Computed values

crystal & space group & system & method & longest Te bond length in the first coordination shell [Å] \\
\hline
orthorhombic Cu$_2$Rb$_2$STe & Amm2, no. 38 & +1.5% uniaxial deformation along [010] & HSE06 & 2.454 \\